DFT results

We ran r2SCAN on Sr₃Zn₈Ga₃ [C2/m, monoclinic] and found that its nearest neighbours (Zn–Zn) is 2.57 Å, its nearest neighbours (Zn–Ga) is 2.60 Å and its nearest neighbours (Sr–Zn) is 3.15 Å.
We ran r2SCAN on Sr3WN4 [C2/c] and found that its nearest neighbours (W–N) is 1.86 Å and its nearest neighbours (Sr–N) is 2.48 Å.
When Ba₃NiC₄ [C2/m, monoclinic] is calculated with r2SCAN, the colour CIELAB (L*) is 64, the colour CIELAB (a*) is -9, the colour CIELAB (b*) is 10 and the colour CIELAB (C*) is 13.
When Fm-3m Ni(100) on P4/nmm SrTiN2(001) is calculated with r2SCAN+rVV10, the shortest distance across is 1.94 Å and the interface dipole is 2.87 eV.